r2SCAN meta-GGA gives the yttrium cobalt germanide Y2CoGe3 (Cm, #8) an interband ε2 (3 eV) of 15 and an interband ε2 (5 eV) of 9.5. r2SCAN meta-GGA predicts that the Mg-Ti-Pd compound Mg3TiPd12 (P4/mmm, #123) has an interband ε2 (0.5 eV) of 108, an interband ε2 (0.75 eV) of 51, an interband ε2 (1 eV) of 25, an interband ε2 (1.25 eV) of 25, an interband ε2 (1.5 eV) of 29 and an interband ε2 (2 eV) of 24. r2SCAN+rVV10 predicts that Ag1 Ba1 Se4 Te2 (I-42m, #121) has an interband ε2 (3 eV) of 4.2 and an interband ε2 (5 eV) of 5.9. r2SCAN meta-GGA predicts that the Ta-Nb-Mo compound Ta5Nb6Mo (Cmmm, #65) has an interband ε2 (0.5 eV) of 72, an interband ε2 (0.75 eV) of 24, an interband ε2 (1 eV) of 13, an interband ε2 (1.25 eV) of 11, an interband ε2 (1.5 eV) of 12 and an interband ε2 (2 eV) of 16.